DFT-r2SCAN gives FeTiGe (space group Amm2, no. 38) a cell volume V of 253.4 Å³ and a number of formula units Z of 6.
DFT-r2SCAN gives Hg6Cd4Se4TeS5 (space group Pm, no. 6) a cell volume of 563.4 Å³, a number of formula units Z of 1 and a volume per atom of 28.17 Å³.
DFT-r2SCAN gives Sr2TaSnO6 (space group P4/mmm) a unit cell volume of 143.1 Å³, a number of atoms in the cell of 10 and a volume per atom of 14.31 Å³.
PBE+D3(BJ) gives ZnSe (space group P4/nmm) a unit-cell volume of 86.24 Å³ and a number of formula units Z of 2.
DFT-r2SCAN gives GaZr2AsS2 (space group P-4m2) a cell volume of 106.9 Å³, a number of atoms in the cell of 6 and a volume per atom of 17.81 Å³.
DFT-PBEsol predicts that ordered Zn0.5Cd0.5Se0.25S0.75 (space group P1, no. 1) has a unit cell volume (8 atoms) of 174.4 Å³.
r²SCAN+rVV10 predicts that Ba(OH)2·3H2O (space group Pnma) has a unit cell volume (Z = 4) of 495.0 Å³.
PET-OMat-S (machine-learned potential) gives SbTe4 (space group P4/mcc) a conventional cell volume of 340.7 Å³ and a number of atoms in the cell of 10.